Task: estimate the r2SCAN+rVV10 result for zinc-blende BP (space group F-43m).
Answer: magnetization M 0.00 μB/atom

Task: estimate the HSE06 result for MnAs$_2$O$_6$ (space group P-31m).
Answer: computed minimum direct band gap 3.72 eV

Q: What does r2SCAN give for stannite Cu2CdSnS4 (space group I-42m)?
A: The ΔE$_f$ is -0.53 eV per atom.

Task: estimate the AM05 result for a neutral Cs vacancy (next to 1 As) in Cs4AsI (space group R-3m) (24-atom cell, from the pure elements) (remark: doubtful: it includes the strain energy of another functional's geometry).
Answer: E$_f$ 0.80 eV

Task: estimate the PBEsol result for Cu$_4$Al$_4$RhAg (space group P4/m) (remark: doubtful: the cell and its end members may not have kept one structure).
Answer: RhAl$_2$Cu$_2$–AgAl$_2$Cu$_2$ mixing energy (P4/m endmembers as reference) -92.00 meV per atom

Q: What does r2SCAN give for ZnPd$_9$Ta$_2$ (space group P4/mmm)?
A: The real part of the dielectric function at 633 nm is 14 and the imaginary permittivity ε″ at 633 nm is 40.

Task: estimate the r2SCAN result for Fe$_2$Nb (space group I4/mmm).
Answer: volume 13.7 Å³/atom

Q: What does r2SCAN+rVV10 give for PbRb$_2$I$_2$Br$_2$ (space group I4/mmm)?
A: The energy above the convex hull is 49 meV per atom, the crystal binding energy relative to isolated atoms is 2.94 eV per atom, the volumetric mass density is 4.23 g/cm³ and the ΔE$_f$ with SOC is -1.374 eV per atom.

Q: What does r2SCAN give for Co$_3$Ge$_7$ (space group Im-3m)?
A: The temperature coefficient of resistance (TCR) at 300 K is 0.37 % per K, the resistivity ρ at T = 77 K is 6.7 uOhm cm, the 300 K resistivity of a 8 nm line along the most conductive of the three axes is 140 uOhm cm, the 300 K current-weighted mean free path of conduction electrons is 14 nm, the Drude relaxation time at 300 K is 35 fs and the κ$_e$ (Wiedemann–Franz, 300 K) is 15 W m-1 K-1.

Task: estimate the r2SCAN+rVV10 result for Sn$_2$TlTe$_3$ (space group Immm).
Answer: D(E$_F$) with spin-orbit interaction 0.48 per eV per atom

Task: estimate the WC result for TiCo$_2$Mo (space group I4/mmm) (at 2.5 GPa).
Answer: computed VBM–CBM gap 0.00 eV

Q: What does r2SCAN give for Ga$_4$PdNiSr$_2$ (space group Amm2)?
A: The ΔE$_f$ is -0.58 eV per atom.

Q: What does r2SCAN+rVV10 give for Nb$_2$Cs$_3$AsSe$_{11}$ (space group Cc)?
A: The energy above the convex hull is 0.0 meV per atom, the crystal binding energy relative to isolated atoms is 3.76 eV per atom and the volumetric mass density is 4.78 g/cm³.

Q: What does optB88-vdW give for Ge$_{\mathrm{Al}}$ in Al$_2$Ti$_6$N (space group P-3m1) (1 in 6)?
A: The density of states within about 0.4 eV of the Fermi energy is 1.020 states/eV per atom.

Q: What does B3LYP give for CaH4O2Br2 (space group C2/m)?
A: The frequency of the lowest Γ-point optical mode (negative values denote imaginary frequencies) is 38.05 cm-1.

Q: What does r2SCAN shifted to the HSE06 gap give for NaPa2WO8 (space group Cmmm)?
A: The computed absorption onset relative to the band gap is 0.21 eV, the threshold energy for direct absorption of 10 per micrometer is 2.05 eV, the α at 589 nm (direct transitions only) is 18 per μm and the ideal PCE at 0.5 μm absorber thickness (direct transitions only) is 21.9 %.